Simulation summary

crystal; symmetry; method; result
HgYAuGa intermetallic; F4̄3m; hybrid DFT (HSE06); lowest optical phonon at the zone centre (negative if imaginary) 81.28 cm⁻¹
Sc₂Co₃Ni intermetallic; R3̄m; DFT (r2SCAN); "nearest neighbours (Co–Co) 2.39 Å; nearest neighbours (Co–Ni) 2.49 Å; nearest neighbours (Sc–Ni) 2.82 Å"